According to r²SCAN, As₂Te₃ in R-3c has a volume of the unit cell (hexagonal axes) of 914.1 Å³ and a number of atoms in the cell of 30. At the GGA-PBE level, WC-type TaAs shows a cell volume V (2 atoms) of 35.19 Å³ and a volume per atom of 17.60 Å³. At the r²SCAN level, TiNb₉ in P4/mmm shows a unit-cell volume (10 atoms) of 178.7 Å³. At the HSE level, AlVO4 in Fd-3m shows a cell volume (Z = 8) of 519.8 Å³ and a volume per atom of 10.83 Å³.